Calculated properties

[PET-OMAD-S (machine-learned potential)] As2AuCdLa (space group No. 156): C11 = 118.0 GPa, C12 = 46.00 GPa, C13 = 23.02 GPa, C33 = 52.63 GPa, C44 = -4.13 GPa
[DFT (PBEsol)] Ca2ZrTiN4 (space group P4mm): C11 = 150.4 GPa, C12 = 153.8 GPa, C13 = 89.77 GPa, C33 = 202.5 GPa, C44 = 53.06 GPa
[DFT (PBEsol)] AlGaLiZn2 (space group No. 119) (remark: doubtful: the cell is unstable against strain in DFT): C11 = 30.05 GPa, C12 = 88.96 GPa, C13 = 44.56 GPa, C33 = 121.6 GPa, C44 = 19.38 GPa